Task: estimate the r2SCAN with HSE06 band edges result for fluorine substituting for oxygen in Ta3LaO9 in Pnma, #62 (site 4c at 0.44 0.25 0.52, in the growth that favours it most) (remark: further charges may be stable).
Answer: E_form (EF at midgap) -0.93 eV

Task: estimate the r2SCAN with HSE06 band edges result for aluminum substituting for magnesium in magnesium metaphosphate in C2/c, #15 (site 4c at 0.25 0.25 0, in the growth that favours it most) (remark: further charges may be stable).
Answer: E_form (EF at midgap) 0.72 eV

Task: estimate the r2SCAN with HSE06 band edges result for a nitrogen vacancy in barium hydride nitride in R-3m, #166 (in the growth that favours it most) (remark: further charges may be stable).
Answer: E_form (EF at midgap) -0.55 eV

Q: What does r2SCAN+rVV10 with HSE06 band edges give for nitrogen substituting for tellurium in In2TeSe2 in I41md, #109 (in the growth that favours it most)?
A: The E_form (EF at midgap) is 4.09 eV.

Task: estimate the r2SCAN with HSE06 band edges result for ytterbium substituting for lanthanum in high-temperature WLa2O6 (site 2a at 0 0.04 0, in the growth that favours it most).
Answer: E_form (EF at midgap) -0.04 eV

Task: estimate the r2SCAN with HSE06 band edges result for an interstitial hydrogen atom in lithium orthothioborate in Pnma, #62 (in the growth that favours it most).
Answer: E_form (EF at midgap) 1.34 eV

Task: estimate the r2SCAN+rVV10 with HSE06 band edges result for sulfur substituting for phosphorus in CuP10 in P-1, #2 (site 2i at 0.25 0.91 0.55, in the growth that favours it most).
Answer: E_form (EF at midgap) 0.84 eV

Q: What does r2SCAN with HSE06 band edges give for aluminum substituting for zinc in ordered ZnSn0.5Si0.5As2 in I-4, #82 (site 2a at 0 0 0, in the growth that favours it most)?
A: The E_form (EF at midgap) is 0.27 eV.